Simulation summary

| formula | space group | functional | electron population outside the atomic regions per formula unit |
|---|---|---|---|
| Ba6Os2ON6 | R-3, #148 | DFT (r2SCAN) | 0.30 |
| Mg14TiZn | P-6m2, #187 | DFT (r2SCAN) | 0.35 |